thallium iron chloride (TlFeCl3) (C2/m) by r²SCAN+U+rVV10 => energy above the convex hull 77 meV/atom, density ρ 4.43 g/cm^3, spin-orbit-corrected formation energy per atom -1.115 eV per atom